formula; symmetry; system; theory; result; measured
Zn2Li2Ca3P4; No. 164; -; PET-OMat-S (machine-learned potential); "polycrystalline shear modulus in the Voigt-Reuss-Hill approximation 41.99 GPa; Hill Young's modulus EH 101.1 GPa; elastic tensor component C11 127.1 GPa; elastic tensor component C12 30.18 GPa; elastic tensor component C13 29.24 GPa; elastic tensor component C33 87.96 GPa"; -
C6H22F4N2Sn; No. 2; -; PET-MAD-S 1.6+D3(BJ) (machine-learned potential); "polycrystalline shear modulus in the Voigt-Reuss-Hill approximation 5.46 GPa; Hill Young's modulus EH 13.82 GPa; Poisson's ratio from the Hill-averaged bulk and shear moduli 0.265"; -
NiCoCaGe2; No. 119; -; PET-OMat-S (machine-learned potential); "polycrystalline shear modulus in the Voigt-Reuss-Hill approximation 38.07 GPa; Hill Young's modulus EH 99.56 GPa; elastic tensor component C11 138.1 GPa; elastic tensor component C12 35.69 GPa; elastic tensor component C13 76.11 GPa; elastic tensor component C33 134.3 GPa"; -
Ni2Co2Fe; No. 83; 1 + 1 superlattice; MACE-MPA-0 (machine-learned potential); "polycrystalline shear modulus in the Voigt-Reuss-Hill approximation 93.27 GPa; Hill Young's modulus EH 241.4 GPa; Poisson's ratio from the Hill-averaged bulk and shear moduli 0.294; aggregate compressional wave velocity VP 6.073 km/s; speed of sound (shear waves, polycrystal) 3.281 km/s; Debye temperature (elastic) 487.9 K"; -
InV4GeN2; No. 187; -; PET-OMat-S (machine-learned potential); "polycrystalline shear modulus in the Voigt-Reuss-Hill approximation 93.43 GPa; Hill Young's modulus EH 234.6 GPa; elastic tensor component C11 268.7 GPa; elastic tensor component C12 101.4 GPa; elastic tensor component C13 103.2 GPa; elastic tensor component C33 287.7 GPa"; -
Co3GeTe4; I-42m; -; PET-OMat-S (machine-learned potential); "polycrystalline shear modulus in the Voigt-Reuss-Hill approximation 13.17 GPa; Hill Young's modulus EH 34.81 GPa; elastic tensor component C11 42.80 GPa; elastic tensor component C12 26.16 GPa; elastic tensor component C13 26.51 GPa; elastic tensor component C33 48.89 GPa"; -
GaAg2CoSc4; No. 166; -; PET-OMat-S (machine-learned potential); "polycrystalline shear modulus in the Voigt-Reuss-Hill approximation 31.06 GPa; Hill Young's modulus EH 83.22 GPa; elastic tensor component C11 130.5 GPa; elastic tensor component C12 72.36 GPa; elastic tensor component C13 56.49 GPa; elastic tensor component C33 146.3 GPa"; -
AuPt4Hf5; No. 123; on the lattice of Ti5Pt4Au; PET-OMat-S (machine-learned potential); "polycrystalline shear modulus in the Voigt-Reuss-Hill approximation 84.98 GPa; Hill Young's modulus EH 233.3 GPa; elastic tensor component C11 381.8 GPa; elastic tensor component C12 214.8 GPa; elastic tensor component C13 288.1 GPa; elastic tensor component C33 466.6 GPa"; -
calcium hexaboride (CaB6); No. 221; -; r²SCAN+D3(BJ); "polycrystalline shear modulus in the Voigt-Reuss-Hill approximation 93.58 GPa; Hill Young's modulus EH 234.3 GPa; elastic tensor component C11 459.9 GPa; elastic tensor component C12 6.29 GPa; elastic tensor component C44 46.69 GPa; Poisson's ratio from the Hill-averaged bulk and shear moduli 0.252"; Young's modulus 451.11 GPa (293 K)
GePb5C2; No. 160; -; PET-MAD-S 1.6 (machine-learned potential); "polycrystalline shear modulus in the Voigt-Reuss-Hill approximation 6.66 GPa; Hill Young's modulus EH 18.92 GPa; elastic tensor component C11 62.33 GPa; elastic tensor component C12 30.08 GPa; elastic tensor component C13 25.41 GPa; elastic tensor component C33 66.16 GPa"; -
Sr3Cd2SnGe; Imm2; -; PET-OMat-S (machine-learned potential); "polycrystalline shear modulus in the Voigt-Reuss-Hill approximation 11.73 GPa; Hill Young's modulus EH 30.82 GPa; Poisson's ratio from the Hill-averaged bulk and shear moduli 0.313; aggregate compressional wave velocity VP 2.948 km/s; speed of sound (shear waves, polycrystal) 1.537 km/s; Debye temperature (elastic) 160.6 K"; -
RhW2C; No. 194; -; MACE-MPA-0 (machine-learned potential); "polycrystalline shear modulus in the Voigt-Reuss-Hill approximation 101.2 GPa; Hill Young's modulus EH 266.8 GPa; elastic tensor component C11 325.3 GPa; elastic tensor component C12 146.4 GPa; elastic tensor component C13 218.6 GPa; elastic tensor component C33 462.4 GPa"; -
CdAg2GeTe4; No. 121; -; MACE-MPA-0 (machine-learned potential); "polycrystalline shear modulus in the Voigt-Reuss-Hill approximation 11.25 GPa; Hill Young's modulus EH 30.45 GPa; elastic tensor component C11 44.64 GPa; elastic tensor component C12 30.37 GPa; elastic tensor component C13 29.58 GPa; elastic tensor component C33 42.00 GPa"; -
Sc2TiAs3; I4/mmm; -; SevenNet-0 (machine-learned potential); "polycrystalline shear modulus in the Voigt-Reuss-Hill approximation 35.69 GPa; Hill Young's modulus EH 94.62 GPa; elastic tensor component C11 138.4 GPa; elastic tensor component C12 87.36 GPa; elastic tensor component C13 49.12 GPa; elastic tensor component C33 165.7 GPa"; -
Cu6Al2B; Fm-3m; -; PET-MAD-S 1.6 (machine-learned potential); "polycrystalline shear modulus in the Voigt-Reuss-Hill approximation 14.04 GPa; Hill Young's modulus EH 40.76 GPa; elastic tensor component C11 206.6 GPa; elastic tensor component C12 104.7 GPa; elastic tensor component C44 3.52 GPa; Poisson's ratio from the Hill-averaged bulk and shear moduli 0.451"; -
Pd2PtFe; No. 156; -; SevenNet-l3i5 (machine-learned potential); "polycrystalline shear modulus in the Voigt-Reuss-Hill approximation 51.58 GPa; Hill Young's modulus EH 141.4 GPa; elastic tensor component C11 311.2 GPa; elastic tensor component C12 190.7 GPa; elastic tensor component C13 96.95 GPa; elastic tensor component C33 270.9 GPa"; -